First-principles data

wurtzite AlN (P63mc), +1.5% shear strain between [0001] and [1-100] by WC → theoretical energy gap 4.18 eV; vs measured: unstrained AlN (2H, P63mc): band gap 6.2 eV (direct)
pyrite-type GeN2 (Pa-3), (001) surface, 7.0 Å film by revTPSS → surface ionization potential 4.89 eV
ordered Cd0.25Zn0.75O (R3m), P = 3 GPa by PBEsol → lowest zone-center optical phonon frequency (negative if imaginary) 36.48 cm⁻¹
FeNb2Pd (P4/mmm) by r2SCAN → Curie–Weiss temperature 275 K